Simulation summary

Q: What does DFT-r2SCAN give for MgPd₄Pt (Cmmm)?
A: The single-crystal elastic constant C44 is 88.4 GPa, the single-crystal elastic constant C55 is 73.4 GPa and the single-crystal elastic constant C66 is 83.1 GPa.